Simulation summary

DFT-r2SCAN run on Zr2RuIrSn2 (P-4m2) finished: unit cell volume (6 atoms) = 128.5 Å³
rVV10 run on 1T-VS2 (P-3m1) finished: cell volume V (Z = 1) = 52.99 Å³
PET-OMat-S+D3(BJ) (machine-learned potential) run on BaBeTe₂ (P3m1, trigonal) finished: volume of the conventional unit cell (4 atoms) = 139.1 Å³, volume per atom = 34.78 Å³
r2SCAN+rVV10 run on SrAg₂SiSe₄ (I-42m, tetragonal) finished: unit cell volume = 393.4 Å³, number of atoms in the cell = 16
DFT-r2SCAN run on Hf₂WMn₃ (R-3m, rhombohedral) finished: cell volume V (hexagonal axes, Z = 3) = 279.4 Å³, volume per atom = 15.52 Å³
DFT-r2SCAN run on CuZnP (R3m, rhombohedral) finished: conventional cell volume (hexagonal axes, Z = 3) = 144.5 Å³
DFT-PBEsol run on Fr₂AsCl₅ (I4mm, tetragonal) finished: unit cell volume = 565.9 Å³, number of formula units Z = 2
PET-OMAD-S (machine-learned potential) run on Ga₂PAs (P3m1, trigonal) finished: conventional cell volume = 170.9 Å³, number of atoms in the cell = 8, volume per atom = 21.37 Å³
DFT-r2SCAN run on NaC (sodium carbide) (Immm, orthorhombic) finished: unit cell volume (Z = 4) = 141.6 Å³
DFT-r2SCAN run on YZr₄O₉ (P1, triclinic) finished: unit cell volume = 171.9 Å³, number of atoms in the cell = 14
DFT-PBEsol run on PdCoNi6 (R-3m) finished: conventional cell volume (hexagonal axes, 24 atoms) = 266.0 Å³
WC run on pyrite-type CdSe₂ finished: unit cell volume = 291.0 Å³, number of atoms in the cell = 12, volume per atom = 24.25 Å³
DFT-r2SCAN run on Ba₃SrCa₄Si₄ (Pm, monoclinic) finished: unit cell volume = 389.0 Å³, number of atoms in the cell = 12
DFT-r2SCAN run on BaAgO₂ (P4/mmm, tetragonal) finished: unit-cell volume = 66.96 Å³, number of formula units Z = 1
DFT-r2SCAN run on MgAu2RhO4 (P2/m) finished: unit cell volume (8 atoms) = 98.96 Å³
r2SCAN+rVV10 run on Ge₂SiH (R-3m, rhombohedral) finished: unit-cell volume (hexagonal axes) = 446.6 Å³, number of atoms in the cell = 24
DFT-PBEsol run on Ga₆AlSb₇ (R3m, rhombohedral) finished: volume of the unit cell (hexagonal axes, Z = 3) = 1202 Å³, volume per atom = 28.62 Å³
DFT-r2SCAN run on Cu₈Ag (I4/mmm, tetragonal) finished: volume of the unit cell (18 atoms) = 218.2 Å³, volume per atom = 12.12 Å³
DFT-HSE06 run on RaAs₂O₆ (P-31m, trigonal) finished: volume of the conventional unit cell (Z = 1) = 125.6 Å³
DFT-r2SCAN run on Ag₂MnPbTe₄ (I-42m, tetragonal) finished: cell volume (Z = 2) = 538.6 Å³
DFT-HSE06 run on CuNi₂Ag₃Al₂ (Pmm2, orthorhombic) finished: unit cell volume = 113.3 Å³, number of atoms in the cell = 8
r2SCAN+D3(BJ) run on Zr₃S₃Se₂Te (Cm, monoclinic) finished: volume of the unit cell = 457.8 Å³, number of formula units Z = 2
DFT-PBEsol run on KLiS (P6₃/mmc, hexagonal) finished: volume of the conventional unit cell (Z = 2) = 133.5 Å³, volume per atom = 22.24 Å³
DFT-r2SCAN run on Si₅C (Fmmm, orthorhombic) finished: unit cell volume = 864.7 Å³, number of formula units Z = 8